Simulation summary

Task: estimate the PET-OMat-S (machine-learned potential) result for monoclinic In4Pd6SnPb (#12) (+1% biaxial strain parallel to (100), zero out-of-plane strain).
Answer: elastic strain energy 2.314 meV/atom and mean in-plane stress σ∥ (positive = tensile) 1.907 GPa

Q: What does r2SCAN give for Li2AuNpO6 (C2/m)?
A: The main component Vzz of the EFG tensor at Li is 0.127 ×10²¹ V/m², the Li NQCC (absolute value) is 0.123 MHz and the Li NQR frequency ν_NQR (highest line) is 0.062 MHz.

Q: What does r2SCAN give for orthorhombic Y4NiAu3 (#25)?
A: The volume-normalised absorption cross-section of a small spherical particle in water over 400–700 nm is 27 μm²/μm³ and the volume-normalised absorption cross-section of a small spherical particle in water over 700–1350 nm is 6.0 μm²/μm³.

Task: estimate the LDA result for rhombohedral Ag3Mn3VSe8 (#166).
Answer: electronic density of states near the Fermi level (within about 0.4 eV) 0.629 states/eV per atom, spin polarisation near the Fermi level 12.21 % and maximum site-projected spin moment 3.353 μB

Task: estimate the r2SCAN+rVV10 with HSE06 band edges result for 1L-W0.25Mo0.75Te2/1L-MoTeSe (remark: this method failed a lab check: barrier for holes).
Answer: ΔEv (MoTeSe relative to W0.25Mo0.75Te2) -0.694 eV

Q: What does r2SCAN+rVV10 shifted to the HSE06 gap give for monoclinic C5H3ClCuNS (#14)?
A: The theoretical E_onset − Eg is 0.01 eV, the optical absorption edge at 10 μm⁻¹ (direct transitions only) is 2.47 eV, the direct absorption coefficient at 589 nm is 0.00 per μm and the ideal solar cell efficiency for a 0.5 μm thick absorber with direct absorption only is 16.8 %.

Task: estimate the r2SCAN+rVV10 result for hexagonal Cs2RbBi (#194).
Answer: 5p-projected electron count per Cs site in the occupied bands 6.0, occupied Cs 5p band centre relative to the VBM -10.03 eV, 4p-projected electron count per Rb site in the occupied bands 6.0, occupied Rb 4p band centre relative to the VBM -12.40 eV, 6s-projected electron count per Bi site in the occupied bands 1.8 and occupied Bi 6s band centre relative to the VBM -8.91 eV

Task: estimate the r2SCAN result for tetragonal Cu2MgSiSe4 (#121) (evaluated at temperature T = 600 K).
Answer: κ_lat 2.1 W/m-K, isotopically pure κph 2.1 W/m-K, polycrystalline lattice thermal conductivity (100 nm grain size) 1.3 W/m-K, lattice thermal diffusivity αL 1.1 mm²/s, CV 1.85 MJ/(m³ K) and mode-heat-capacity-weighted average anharmonic linewidth as a percentage of frequency 5.7

Task: estimate the r2SCAN+rVV10 with HSE06 band edges result for In vacancy in AgIn2SbTe2 (Cmc21) (remark: further charges may be stable).
Answer: unpaired electron count at charge -1 0.00 and unpaired electron count at charge -2 1

Q: What does PET-MAD-S 1.6 (machine-learned potential) give for orthorhombic In3GaP4 (#25)?
A: The heat of formation is -0.4 eV per atom.

Task: estimate the LDA result for a rhombohedral La2CoSi(11-20) slab (#160) (film thickness 10.1 Å).
Answer: work function Φ 3.2 eV

Q: What does r2SCAN give for Rb2Ti4H3F21 (P-1)?
A: The K/G is 1.83, the longitudinal speed of sound is 2.73 km/s, the transverse speed of sound is 1.54 km/s, the mean sound velocity vm is 1.71 km/s, the Debye characteristic temperature is 207 K and the minimum phonon thermal conductivity is 0.53 W/m-K.

Task: estimate the r2SCAN result for monoclinic KBPO4F (#9).
Answer: n for E ∥ (θ = 6° from z, φ = 0° from x) 1.480, n for E ∥ (θ = 84° from z, φ = 180° from x) 1.504 and nb 1.510

Q: What does r2SCAN with spin–orbit coupling give for conduction electrons in orthorhombic CsCuZrSe3 (#63) (remark: The undoped crystal's own electrons and holes change the coefficient by 10 μV/K or more up to 10¹⁹ per cm³ at 600 K and up to 10²⁰ at 900 K, and the second set's often at heavier doping and lower temperature too. Those values hang on the gap, and on giving electrons and holes the same relaxation time. r2SCAN usually makes a gap too narrow. HSE06 gives these bands a gap of 0.95 eV)?
A: The S (900 K, doping 1e+19 cm⁻³) is -172 uV/K, the S (900 K, doping 1e+20 cm⁻³) is -302 uV/K and the S (900 K, doping 1e+21 cm⁻³) is -111 uV/K.

Q: What does r2SCAN with spin–orbit coupling give for conduction electrons in monoclinic MgZn3O4 (#8)?
A: The maximum PF/τ at room temperature is 2.0 ×10¹⁰ W/(m K² s), the maximum PF/τ at 600 K is 5.6 ×10¹⁰ W/(m K² s) and the maximum PF/τ at 900 K is 10 ×10¹⁰ W/(m K² s).

Q: What does r2SCAN+U give for rhombohedral TlBi2NiO6 (#146)?
A: The main component Vzz of the EFG tensor at Tl is 15.3 ×10²¹ V/m², the EFG asymmetry parameter η at the Tl site is 0.00, the main component Vzz of the EFG tensor at Ni is -0.165 ×10²¹ V/m², the EFG asymmetry parameter η at the Ni site is 0.00, the Ni NQCC (absolute value) is 0.648 MHz and the Ni NQR frequency ν_NQR (highest line) is 0.324 MHz.